Computed values

* zinc-blende SiGe: GGA-PBE cell volume V 177.0 Å³, number of formula units Z 4
* TlPdInF6 (space group C2, #5): r²SCAN volume of the conventional unit cell (18 atoms) 339.8 Å³
* VSe2 (space group P-3m1, #164): rev-vdW-DF2 (remark: not the ground state; doubtful) conventional cell volume 58.83 Å³, number of formula units Z 1, volume per atom 19.61 Å³
* rock-salt SrSe (space group Fm-3m, #225): GGA-PBE unit-cell volume 251.7 Å³, number of formula units Z 4
* TlCu(CN)2 (space group P4/mmm, #123): HSE06 unit cell volume 132.5 Å³, number of atoms in the cell 6
* Ac2MnTcO6 (space group Pmma, #51): r²SCAN volume of the unit cell 268.6 Å³, number of atoms in the cell 20
* CaRu2SiP (space group I4mm, #107): r²SCAN unit cell volume (10 atoms) 163.4 Å³, volume per atom 16.34 Å³
* AmTi2O6 (space group C2/m, #12): r²SCAN volume of the unit cell (Z = 2) 220.5 Å³